With r2SCAN, we obtain for Cs2ReF6 [P-3m1] a unit cell volume of 169.6 Å³, a number of atoms in the cell of 9 and a volume per atom of 18.85 Å³. Calculations on Y2NiSiO6 [P21/c] with r2SCAN+U yield a unit cell volume of 491.2 Å³, a number of atoms in the cell of 40 and a volume per atom of 12.28 Å³. With r2SCAN, we obtain for CsCl-type ZnMn a unit cell volume (Z = 1) of 28.55 Å³ and a volume per atom of 14.28 Å³. Calculations on Ga<sub>3</sub>NPAs [P3m1, No. 156] with PET-MAD-S 1.6 (machine-learned potential) yield a unit cell volume of 107.7 Å³, a number of atoms in the cell of 6 and a volume per atom of 17.94 Å³. With r2SCAN+rVV10, we obtain for ZnSnGe<sub>4</sub>As<sub>2</sub> [P-4m2, No. 115] a unit cell volume of 191.0 Å³ and a number of atoms in the cell of 8. With TM, we obtain for Mo8Al [C2/m] a unit cell volume (Z = 2) of 278.4 Å³. Calculations on AuInSiTe<sub>4</sub> [P222, No. 16] with r2SCAN yield a unit cell volume of 229.2 Å³, a number of atoms in the cell of 7 and a volume per atom of 32.75 Å³. Calculations on Ru<sub>3</sub>WO<sub>8</sub> [Immm, No. 71] with r2SCAN+D3(BJ)-ATM yield a unit cell volume of 256.5 Å³, a number of atoms in the cell of 24 and a volume per atom of 10.69 Å³. With LDA, we obtain for Nb<sub>3</sub>Mo<sub>3</sub>Ge<sub>2</sub>Si [P-62m, No. 189] a unit cell volume of 138.1 Å³, a number of atoms in the cell of 9 and a volume per atom of 15.34 Å³. With BEEF-vdW, we obtain for ScGa<sub>2</sub> [Cmcm, No. 63] a unit cell volume (12 atoms) of 223.4 Å³. Calculations on Li2SiO3 [Cmc21] with LDA yield a unit cell volume of 224.4 Å³ and a number of formula units Z of 4. With SevenNet-l3i5 (machine-learned potential), we obtain for Ba<sub>2</sub>ZrSnSe<sub>6</sub> [P4/mmm, No. 123] a unit cell volume (10 atoms) of 304.1 Å³.